| Compound | Space group | System | Theory | Result |
|---|---|---|---|---|
| film of silver (111) on tellurium dioxide (100) (paratellurite type) | - | - | r2SCAN+rVV10 | metal–substrate distance 2.53 Å |
| TiNbPdAl | P4mm | - | r²SCAN | L* value 80; colour parameter a* 1; yellowness (b*) 5; C*ab 5 |
| Cs2GeF6 (caesium hexafluorogermanate) | Fm-3m | - | QSGW with the vertex | Eg (QSGW with vertex corrections) 12.52 eV; Eg^dir (QSGW + vertex) 12.52 eV |
| Na3Tm2InSe6 | C2/m | In antisite on the Tm site, in the growth limit that most favours this defect | r2SCAN+rVV10 with HSE06 band edges | defect formation energy of the +2 charge state for EF at the valence band edge 0.51 eV; defect formation energy of the 0 charge state for EF at the valence band edge 0.02 eV |